HSE06 predicts that Ce4YN5 [I4/mmm, No. 139] has a calculated Eg of 0.0 eV.
r2SCAN gives Ti3NTe [Cmcm, No. 63] a cell volume per atom of 15 Å^3/atom.
r2SCAN gives TlH2PO3 [Pna21, No. 33] a na of 1.734, a n (E ∥ b) of 1.741 and an index of refraction for c-polarized light of 1.719.
HISS predicts that PdCuSn2 [P-3m1] has an average DOS within approximately ±0.4 eV of the Fermi level of 0.265 states/eV per atom.